Computed values

Q: What does r2SCAN+rVV10 give for Os2VGe [Fm-3m]?
A: The unit cell volume (16 atoms) is 217.1 Å³ and the volume per atom is 13.57 Å³.

Q: What does DFT-HSE06 give for LaCd3 [Fm-3m]?
A: The unit cell volume is 404.9 Å³ and the number of atoms in the cell is 16.

Task: estimate the DFT-PBE result for MoSb [P-6m2].
Answer: unit cell volume 40.71 Å³ and number of formula units Z 1

Task: estimate the DFT-r2SCAN result for Ba2NCl [R-3m].
Answer: unit cell volume (hexagonal axes, Z = 3) 332.9 Å³ and volume per atom 27.74 Å³

Q: What does DFT-r2SCAN give for Pb2SSe [C2/m]?
A: The unit cell volume is 448.6 Å³ and the number of formula units Z is 4.

Task: estimate the DFT-PBEsol result for PtNi2Ge4 [R-3m].
Answer: unit cell volume (hexagonal axes, 21 atoms) 318.0 Å³

Task: estimate the DFT-PBEsol result for Ni5CuP [P4/mmm].
Answer: unit cell volume (7 atoms) 76.89 Å³

Q: What does HSE06+D3 give for CsTmCdTe3 [Cmcm]?
A: The unit cell volume (Z = 4) is 823.7 Å³.